Calculated properties

formula; space group; method; total magnetic moment [μB/formula unit]
Cl6 Na2 Zr1; P321, #150; DFT (r2SCAN); 0.00